First-principles data

Task: estimate the r2SCAN result for InB$_3$O$_6$ (Ibam).
Answer: cell volume per atom 9.2 Å³ per atom